Computed values

When orthorhombic AlB$_4$Ti (space group Pmmm) is calculated with PBE, the volume of the conventional unit cell is 50.85 Å³ and the number of formula units Z is 1.
When chalcopyrite cadmium silicon phosphide is calculated with MACE-MPA-0 (machine-learned potential), the cell volume (16 atoms) is 351.3 Å³.
We ran RPBE on BaSnHfTiO6 (space group F-43m) and found that its volume of the unit cell (Z = 4) is 556.0 Å³.
We ran PBE on LiPZr2O6 (space group P4/mmm) and found that its volume of the conventional unit cell is 137.7 Å³ and its number of atoms in the cell is 10.
When cubic ordered Sn$_{0.5}$Ge$_{0.5}$ (space group F$\bar{4}$3m) is calculated with PET-OMAD-S (machine-learned potential), the unit cell volume (8 atoms) is 228.1 Å³.
When Cd3Hg2SeTe4 (space group Imm2) is calculated with MACE-MPA-0 (machine-learned potential), the unit cell volume is 712.0 Å³ and the number of formula units Z is 2.
When CsPrRu4SiAs3 (space group P4mm) is calculated with r2SCAN, the cell volume (10 atoms) is 213.7 Å³ and the volume per atom is 21.37 Å³.
When monoclinic Na$_2$PaS$_3$ (space group C2/m) is calculated with r2SCAN, the cell volume V is 568.6 Å³ and the number of atoms in the cell is 24.
We ran PBE on Hf4AlN3 (space group P63/mmc) and found that its volume of the conventional unit cell (16 atoms) is 220.8 Å³.
We ran LDA on trigonal As$_2$CaO$_6$ (space group P$\bar{3}$1m) and found that its unit cell volume (Z = 1) is 100.0 Å³.
We ran r2SCAN+rVV10 on NiAs-type NiBi (space group P63/mmc) and found that its volume of the unit cell is 75.76 Å³, its number of formula units Z is 2 and its volume per atom is 18.94 Å³.
We ran PBEsol on cubic AgPtW$_6$ (space group Pm$\bar{3}$) and found that its unit cell volume (8 atoms) is 124.8 Å³.
We ran r2SCAN+rVV10 on RbSnTe3 (space group P-1) and found that its volume of the conventional unit cell is 400.0 Å³ and its number of atoms in the cell is 10.
When trigonal PtTe$_2$ (platinum ditelluride) (space group P$\bar{3}$m1) is calculated with r2SCAN+D4, the unit cell volume is 75.45 Å³ and the number of atoms in the cell is 3.
We ran r2SCAN+rVV10 on La2YBi3 (space group P-3m1) and found that its unit cell volume (Z = 1) is 207.5 Å³.
When PrFe2GaSb (space group I4mm) is calculated with LDA (remark: doubtful), the cell volume V is 176.1 Å³ and the number of atoms in the cell is 10.
When BeZnS2 (space group Pna21) is calculated with PBEsol, the unit cell volume (Z = 4) is 263.9 Å³.
When rhombohedral Ba$_2$Hf$_7$O$_{16}$ (space group R$\bar{3}$) is calculated with SevenNet-l3i5+D3(BJ) (machine-learned potential), the unit cell volume (hexagonal axes, Z = 3) is 970.1 Å³.
We ran r2SCANh on trigonal Al$_{12}$As$_{23}$Ga$_{11}$Ge$_2$ (space group P3m1) and found that its cell volume is 1092 Å³ and its number of formula units Z is 1.
We ran r2SCAN on rhombohedral As$_4$Ge$_3$Nb$_6$Ni$_{16}$ (space group R$\bar{3}$m) and found that its cell volume V (hexagonal axes, 87 atoms) is 1098 Å³.
When B2 iron monoaluminide is calculated with rVV10, the unit cell volume (Z = 1) is 23.92 Å³.
When rhombohedral NbW$_3$ (space group R$\bar{3}$m) is calculated with r2SCAN, the cell volume (hexagonal axes, 12 atoms) is 196.2 Å³ and the volume per atom is 16.35 Å³.
We ran r2SCAN on Y3Ni2Au2 (space group P-1) and found that its volume of the conventional unit cell is 146.9 Å³, its number of formula units Z is 1 and its volume per atom is 20.99 Å³.
When MoWCo6 (space group Cmmm) is calculated with r2SCAN (remark: doubtful), the conventional cell volume is 183.8 Å³, the number of atoms in the cell is 16 and the volume per atom is 11.49 Å³.
We ran r2SCAN on monoclinic KFeS$_2$ (potassium dithioferrate) (space group C2/c) and found that its cell volume is 400.2 Å³ and its number of atoms in the cell is 16.
When monoclinic Cu$_3$NaO$_6$Zr$_2$ (space group C2/m) is calculated with r2SCAN, the volume of the unit cell (Z = 2) is 329.8 Å³.
We ran r2SCAN on orthorhombic NiPt$_2$ (space group Pnma) and found that its volume of the conventional unit cell (Z = 4) is 168.0 Å³.
We ran r2SCAN+rVV10 on monoclinic AsMg$_2$P$_3$Pb$_2$ (space group C2) and found that its unit cell volume (16 atoms) is 429.3 Å³.
We ran optB86b-vdW on rhombohedral Ba$_5$Pb$_2$Te$_4$ (space group R$\bar{3}$m) and found that its volume of the unit cell (hexagonal axes) is 1363 Å³ and its number of formula units Z is 3.
When tetragonal Ge$_3$MoV$_4$ (space group I4/mcm) is calculated with PET-MAD-S 1.6 (machine-learned potential), the volume of the conventional unit cell (32 atoms) is 449.5 Å³.
When orthorhombic C$_3$Hf$_3$N$_8$ (space group Imm2) is calculated with PBE, the unit cell volume is 290.9 Å³ and the number of atoms in the cell is 28.
When Dy2SbO2 (space group I4/mmm) is calculated with r2SCAN, the unit cell volume is 194.7 Å³, the number of formula units Z is 2 and the volume per atom is 19.47 Å³.